[DFT (LDA)] Cs₂FeF₆ (#164), no spin (remark: doubtful: it includes the strain energy of another functional's geometry): energy difference E − E(FM start) = 397.7 meV per Fe atom